Task: estimate the r2SCAN+rVV10 result for orthorhombic HgGdCsSe3 (Cmcm) (temp. 300 K).
Answer: κ_L along a 1.5 W/(m·K), b-axis lattice thermal conductivity 0.49 W/(m·K) and lattice thermal conductivity along the c axis 1.1 W/(m·K)

Q: What does r2SCAN meta-GGA give for orthorhombic VNa3OS3 (Cmc2_1) (temp. 300 K)?
A: The b-axis lattice thermal conductivity is 1.2 W/(m·K).

Q: What does r2SCAN meta-GGA give for tetragonal AlCuSiSe4 (I-4) (temp. 600 K)?
A: The κ_L along a is 2.6 W/(m·K), the b-axis lattice thermal conductivity is 2.6 W/(m·K) and the lattice thermal conductivity along the c axis is 3.4 W/(m·K).

Q: What does r2SCAN+rVV10 give for monoclinic PdTa2Se2S4 (C2/m) (temp. 300 K)?
A: The κ_L along a is 2.5 W/(m·K), the b-axis lattice thermal conductivity is 31 W/(m·K) and the lattice thermal conductivity along the c axis is 11 W/(m·K).

Task: estimate the r2SCAN meta-GGA result for tetragonal Al2CS (I-42d) (temp. 300 K).
Answer: lattice thermal conductivity 65 W/(m·K), k_L (no isotope scattering) 66 W/(m·K), phonon thermal conductivity for a grain size of 100 nm 28 W/(m·K), lattice thermal diffusivity 33 mm²/s, constant-volume heat capacity 1.98 MJ/(m³ K) and anharmonic linewidth/frequency (heat-capacity-weighted, %) 0.29

Task: estimate the r2SCAN+U result for Mn7SiO12 (I41/acd) (at 600 K).
Answer: lattice thermal conductivity 2.2 W/(m·K), k_L (no isotope scattering) 2.2 W/(m·K), phonon thermal conductivity for a grain size of 100 nm 1.9 W/(m·K), lattice thermal diffusivity 0.60 mm²/s, constant-volume heat capacity 3.61 MJ/(m³ K) and anharmonic linewidth/frequency (heat-capacity-weighted, %) 5.1

Q: What does r2SCAN+rVV10 give for trigonal AlGeTe3 (P-31m) (temp. 300 K)?
A: The κ_L along a is 5.0 W/(m·K), the b-axis lattice thermal conductivity is 5.0 W/(m·K) and the lattice thermal conductivity along the c axis is 1.1 W/(m·K).

Task: estimate the r2SCAN+rVV10 result for tetragonal ordered Mg0.5Cd0.5Se (P-4m2) (temp. 300 K).
Answer: lattice thermal conductivity 6.9 W/(m·K), k_L (no isotope scattering) 7.1 W/(m·K), phonon thermal conductivity for a grain size of 100 nm 3.8 W/(m·K), lattice thermal diffusivity 4.8 mm²/s, constant-volume heat capacity 1.43 MJ/(m³ K) and anharmonic linewidth/frequency (heat-capacity-weighted, %) 1.2

Q: What does r2SCAN meta-GGA give for tetragonal Hf3Ge (P4_2/n) (temp. 600 K) (remark: metallic, and in good metals electrons carry most of the heat; the lattice part leaves out scattering by electrons, so may be too high)?
A: The κ_L along a is 1.2 W/(m·K), the b-axis lattice thermal conductivity is 1.2 W/(m·K) and the lattice thermal conductivity along the c axis is 1.5 W/(m·K).

Task: estimate the r2SCAN meta-GGA result for monoclinic MgCuYSe3 (P2_1/m) (temp. 300 K).
Answer: κ_L along a 1.5 W/(m·K), b-axis lattice thermal conductivity 2.4 W/(m·K) and lattice thermal conductivity along the c axis 1.3 W/(m·K)

Q: What does r2SCAN meta-GGA give for orthorhombic WMg3N3 (Cmcm) (temp. 300 K)?
A: The lattice thermal conductivity is 11 W/(m·K), the k_L (no isotope scattering) is 12 W/(m·K), the phonon thermal conductivity for a grain size of 100 nm is 6.2 W/(m·K), the lattice thermal diffusivity is 4.1 mm²/s, the constant-volume heat capacity is 2.72 MJ/(m³ K) and the anharmonic linewidth/frequency (heat-capacity-weighted, %) is 1.2.

Task: estimate the r2SCAN meta-GGA result for triclinic Ta2Mg2O7 (P-1) (temp. 600 K).
Answer: lattice thermal conductivity 2.3 W/(m·K), k_L (no isotope scattering) 2.3 W/(m·K), phonon thermal conductivity for a grain size of 100 nm 2.1 W/(m·K), lattice thermal diffusivity 0.77 mm²/s, constant-volume heat capacity 3.01 MJ/(m³ K) and anharmonic linewidth/frequency (heat-capacity-weighted, %) 6.9

Task: estimate the r2SCAN meta-GGA result for monoclinic W2Gd2O9 (P2_1/c) (temp. 300 K).
Answer: κ_L along a 3.5 W/(m·K), b-axis lattice thermal conductivity 1.7 W/(m·K) and lattice thermal conductivity along the c axis 2.9 W/(m·K)

Task: estimate the r2SCAN meta-GGA result for tetragonal PdLi2F6 (P4_2/mnm) (temp. 300 K).
Answer: κ_L along a 3.3 W/(m·K), b-axis lattice thermal conductivity 3.3 W/(m·K) and lattice thermal conductivity along the c axis 3.1 W/(m·K)

Task: estimate the r2SCAN meta-GGA result for tetragonal Bi2RuNiZr2 (I-42d) (temp. 300 K).
Answer: lattice thermal conductivity 9.9 W/(m·K), k_L (no isotope scattering) 10 W/(m·K), phonon thermal conductivity for a grain size of 100 nm 5.6 W/(m·K), lattice thermal diffusivity 5.3 mm²/s, constant-volume heat capacity 1.87 MJ/(m³ K) and anharmonic linewidth/frequency (heat-capacity-weighted, %) 0.56

Q: What does r2SCAN+rVV10 give for monoclinic La4N2Te2Se (C2/m) (temp. 600 K)?
A: The κ_L along a is 1.1 W/(m·K), the b-axis lattice thermal conductivity is 2.2 W/(m·K) and the lattice thermal conductivity along the c axis is 0.95 W/(m·K).

Q: What does r2SCAN meta-GGA give for orthorhombic Ti2Mg3O7 (Cmc2_1) (temp. 300 K)?
A: The κ_L along a is 3.7 W/(m·K), the b-axis lattice thermal conductivity is 4.1 W/(m·K) and the lattice thermal conductivity along the c axis is 3.7 W/(m·K).

Task: estimate the r2SCAN+rVV10 result for orthorhombic Bi2MgCaBa (Cmc2_1) (temp. 600 K).
Answer: lattice thermal conductivity 0.93 W/(m·K), k_L (no isotope scattering) 0.94 W/(m·K), phonon thermal conductivity for a grain size of 100 nm 0.76 W/(m·K), lattice thermal diffusivity 0.78 mm²/s, constant-volume heat capacity 1.19 MJ/(m³ K) and anharmonic linewidth/frequency (heat-capacity-weighted, %) 3.6

Task: estimate the r2SCAN meta-GGA result for monoclinic Zr3O3N2 (Cm) (temp. 300 K).
Answer: κ_L along a 11 W/(m·K), b-axis lattice thermal conductivity 14 W/(m·K) and lattice thermal conductivity along the c axis 15 W/(m·K)

Q: What does r2SCAN meta-GGA give for tetragonal Cu2La2O5 (P4_2/m) (temp. 300 K)?
A: The lattice thermal conductivity is 6.7 W/(m·K), the k_L (no isotope scattering) is 6.7 W/(m·K), the phonon thermal conductivity for a grain size of 100 nm is 4.2 W/(m·K), the lattice thermal diffusivity is 2.6 mm²/s, the constant-volume heat capacity is 2.56 MJ/(m³ K) and the anharmonic linewidth/frequency (heat-capacity-weighted, %) is 1.9.

Q: What does r2SCAN meta-GGA give for NaGe2N3 (Cmc21) (at 600 K)?
A: The κ_L along a is 11 W/(m·K), the b-axis lattice thermal conductivity is 14 W/(m·K) and the lattice thermal conductivity along the c axis is 14 W/(m·K).

Task: estimate the r2SCAN meta-GGA result for orthorhombic PtZnMgO4 (Imma) (temp. 600 K).
Answer: lattice thermal conductivity 15 W/(m·K), k_L (no isotope scattering) 15 W/(m·K), phonon thermal conductivity for a grain size of 100 nm 8.1 W/(m·K), lattice thermal diffusivity 4.2 mm²/s, constant-volume heat capacity 3.47 MJ/(m³ K) and anharmonic linewidth/frequency (heat-capacity-weighted, %) 1.9

Task: estimate the r2SCAN meta-GGA result for rhombohedral Sr6YRhB6O18 (R-3) (temp. 600 K).
Answer: κ_L along a 1.2 W/(m·K), b-axis lattice thermal conductivity 1.2 W/(m·K) and lattice thermal conductivity along the c axis 1.5 W/(m·K)

Q: What does r2SCAN+U give for rhombohedral NiTi3V2P6O24 (R3) (temp. 300 K)?
A: The lattice thermal conductivity is 4.0 W/(m·K), the k_L (no isotope scattering) is 4.0 W/(m·K), the phonon thermal conductivity for a grain size of 100 nm is 2.8 W/(m·K), the lattice thermal diffusivity is 1.8 mm²/s, the constant-volume heat capacity is 2.23 MJ/(m³ K) and the anharmonic linewidth/frequency (heat-capacity-weighted, %) is 2.1.